Calculated properties

1. RbAcSeS [R3m]: r2SCAN+rVV10 hole mass (in the ab plane) 1.7 m_e, hole mass (along c) 8.1 m_e
2. SnGe7Te8 [R3m]: r2SCAN+rVV10 vibrational free energy (50 K) 18 meV/atom, vibrational free energy (100 K) 10 meV/atom, vibrational free energy (200 K) -19 meV/atom, vibrational free energy (298 K) -60 meV/atom, vibrational free energy (600 K) -231 meV/atom, vibrational free energy (1000 K) -518 meV/atom